DFT results

Crystal  Space group  Case  Functional  Remark  Result
Sn4Ir3RhCa2  P-4m2  -  r2SCAN meta-GGA  -  bulk modulus 118 GPa
silver(I,III) oxide  Pm-3n  (211)-oriented surface  r2SCAN meta-GGA  perhaps lowered by a distortion  γ_surf 0.69 J/m2
indium(III) selenide  Imm2  H at an interstitial site, in the growth that favours it most  r2SCAN+rVV10 with HSE06 band edges  -  formation energy at the VBM for charge state +1 0.11 eV; formation energy at the VBM for charge state 0 1.23 eV; formation energy at the VBM for charge state -1 2.78 eV
junction between In0.625Al0.375P and ZnSe on GaAs(110)  -  -  HSE06 + SOC  this method failed a lab check: barrier for electrons  CBM of ZnSe relative to In0.625Al0.375P -0.137 eV
diyttrium carbide  Fd-3m  -  r2SCAN meta-GGA  -  imaginary dielectric function ε2 (interband only) at 3 eV 6.0; imaginary dielectric function ε2 (interband only) at 5 eV 4.8
Sr2CaWO6  P21/c  N on O's site, site 4e at 0.27 0.73 0.45  r2SCAN with HSE06 band edges  further charges may be stable  free-to-bound emission linewidth at 300 K (electron capture in charge state 0) 0.75 eV
AgNiLa3  C2/m  -  r2SCAN meta-GGA  -  lanthanum 5d occupation number per atom 2.4; band center ε_5d − EF of occupied La states -1.41 eV; lanthanum 4f occupation number per atom 0.2; band center ε_4f − EF of occupied La states -1.28 eV; nickel 3d occupation number per atom 8.8; band center ε_3d − EF of occupied Ni states -2.08 eV
Pd2MgSi  Pnma  -  r2SCAN meta-GGA  -  density of electronic states at εF 0.37 per eV per atom
Mn4AlSiC2  P-6m2  -  r2SCAN meta-GGA  -  largest sphere-integrated spin magnetisation 2.20 Bohr magnetons; mean spin splitting ⟨ΔEs⟩ of the filled bands (topmost 1 eV) 0.024 eV; average spin splitting within 1 eV above the conduction band minimum 0.018 eV; largest transport spin polarization 0.0 %; relative energy of the lowest-lying non-altermagnetic spin structure (lowest altermagnet taken as zero) 9.3 meV per magnetic atom
HfPdPtAu  I-4m2  -  r2SCAN meta-GGA  -  density of electronic states at εF 0.28 per eV per atom
Sc2Sb  P4/nmm  -  r2SCAN meta-GGA  -  antimony electric field gradient (Vzz) -0.37 ×10²¹ V/m²; quadrupole asymmetry parameter for antimony 0.00; absolute value of eQV_zz/h at the antimony nucleus 4.81 MHz; max. NQR freq. (Sb) 1.44 MHz
amorphous Hf80Y12Sr8 oxynitride with 6% N  -  -  r2SCAN+rVV10  a learned potential made the glass; this method failed its lab check; its conductivities tend to be low  Allen-Feldman thermal conductivity at 600 K 0.901 W m⁻¹ K⁻¹